Simulation summary

* C6H8GdNO9S (P-1): r2SCAN+rVV10 electron density-of-states effective mass 11 m_e, effective density of states in the conduction band at room temperature 8.9e+20 per cm³, gap to the next-higher conduction band in the same spin channel 0.26 eV, energy distance to the bottom of the conduction band of opposite spin 0.01 eV, m*_DOS,h 24 m_e, effective density of states in the valence band at room temperature 2.9e+21 per cm³
* rhombohedral double perovskite Ba2BiTaO6: r2SCAN meta-GGA electron density-of-states effective mass 1.3 m_e, effective density of states in the conduction band at room temperature 3.8e+19 per cm³, ΔE to next CB 0.36 eV, m_h* 0.44 m_e, m*_DOS,h 0.71 m_e, effective density of states in the valence band at room temperature 1.5e+19 per cm³